Calculated properties

Task: estimate the GGA-PBEsol result for zinc-blende CdTe [F-43m].
Answer: unit cell volume 274.2 Å³ and number of formula units Z 4

Task: estimate the GGA-PBE result for ZnCdSn2O4 [Amm2].
Answer: cell volume (16 atoms) 255.2 Å³

Task: estimate the GGA-PBEsol result for Sn3Ge5S2Se4Te2 [No. 107].
Answer: unit cell volume 781.9 Å³ and number of formula units Z 2

Task: estimate the r²SCAN result for Zn4CsSbP2 [No. 166].
Answer: volume of the conventional unit cell (hexagonal axes) 566.2 Å³ and number of formula units Z 3

Task: estimate the HISS result for Ca4Cd intermetallic [No. 2].
Answer: cell volume V (Z = 1) 192.9 Å³ and volume per atom 38.57 Å³

Q: What does GGA-PBEsol give for Co2FeSi [Fm-3m]?
A: The cell volume is 170.5 Å³ and the number of atoms in the cell is 16.

Task: estimate the r²SCAN result for AlBSbAs [Pm].
Answer: unit cell volume (Z = 4) 334.1 Å³

Q: What does GGA-PBEsol give for NbWMo2 [Fm-3m]?
A: The cell volume V (16 atoms) is 253.9 Å³ and the volume per atom is 15.87 Å³.

Task: estimate the r²SCAN result for Cs2KAc3Te6 [C2/m].
Answer: cell volume V 1089 Å³ and number of atoms in the cell 24

Task: estimate the BLYP result for KNbO3 [Pm-3m].
Answer: unit cell volume (Z = 1) 67.20 Å³

Q: What does GGA-PBE give for CaS2 (calcium disulfide) [No. 139]?
A: The unit-cell volume (6 atoms) is 159.4 Å³.

Q: What does r²SCAN give for copper vanadium oxide (Cu2V6O15) [No. 2]?
A: The unit cell volume (Z = 1) is 265.9 Å³.

Task: estimate the GGA-PBEsol result for MgCd3Cu2O6 [P3m1].
Answer: cell volume 161.4 Å³ and number of formula units Z 1

Task: estimate the r²SCAN result for FrK2Sc(PO4)2 [P-3m1].
Answer: volume of the conventional unit cell 210.0 Å³ and number of formula units Z 1

Q: What does r²SCAN give for manganese iron silicide (MnFeSi5) [No. 63]?
A: The unit cell volume is 730.8 Å³, the number of formula units Z is 8 and the volume per atom is 13.05 Å³.

Q: What does r2SCAN+rVV10 give for C16H11N3O2 [P-1]?
A: The cell volume is 612.5 Å³, the number of formula units Z is 2 and the volume per atom is 9.570 Å³.

Q: What does r²SCAN give for calcium copper zinc silicide (Ca3Cu2Zn2Si4) [No. 71]?
A: The unit cell volume is 413.2 Å³ and the number of formula units Z is 2.

Q: What does PBE+D4 give for BaCl2 [P-62m]?
A: The cell volume V is 268.9 Å³ and the number of atoms in the cell is 9.

Q: What does GGA-PBEsol give for lead zirconium sulfide (Pb3Zr2S7) [No. 139]?
A: The volume of the unit cell is 586.6 Å³ and the number of atoms in the cell is 24.

Q: What does SevenNet-l3i5 (machine-learned potential) give for lithium sodium lead chloride (LiNaPb2Cl6) [No. 146]?
A: The volume of the conventional unit cell (hexagonal axes, 30 atoms) is 841.1 Å³.

Q: What does r²SCAN give for Mg5Cd3S4Se4 [No. 156]?
A: The volume of the conventional unit cell (16 atoms) is 406.6 Å³.

Task: estimate the r²SCAN result for brownmillerite-type Co2Sr2O5 [No. 46].
Answer: volume of the conventional unit cell 467.6 Å³ and number of formula units Z 4

Q: What does r²SCAN give for rubidium scandium bromide (RbSc2Br7) [No. 65]?
A: The unit cell volume (20 atoms) is 636.5 Å³.

Q: What does SevenNet-0 (machine-learned potential) give for NiIr7 intermetallic [No. 225]?
A: The unit cell volume (32 atoms) is 456.9 Å³.

Q: What does r²SCAN give for SnZnCuNaS4 [No. 82]?
A: The unit cell volume (Z = 2) is 353.5 Å³.

Q: What does GGA-PBE give for ZrSi3O8 [No. 156]?
A: The cell volume V (Z = 1) is 242.5 Å³.

Task: estimate the HSE06 result for CoAlRuCu intermetallic [No. 139].
Answer: cell volume V (Z = 4) 205.0 Å³

Task: estimate the revPBE result for L12 Pd3Y.
Answer: cell volume V 71.88 Å³ and number of formula units Z 1

Q: What does GGA-PBEsol give for thorium rhodium antimonide (ThRhSb) [No. 216]?
A: The volume of the conventional unit cell is 292.8 Å³, the number of formula units Z is 4 and the volume per atom is 24.40 Å³.

Task: estimate the PET-OMat-S (machine-learned potential) result for SbAsTa2O8 [No. 1].
Answer: volume of the unit cell (12 atoms) 164.2 Å³

Q: What does r²SCAN give for yttrium platinum silicide (YPt2Si2) [No. 139]?
A: The volume of the unit cell is 171.0 Å³ and the number of formula units Z is 2.

Q: What does r2SCAN+U give for ZnCr2O7 (zinc dichromate) [No. 5]?
A: The cell volume V (20 atoms) is 272.6 Å³ and the volume per atom is 13.63 Å³.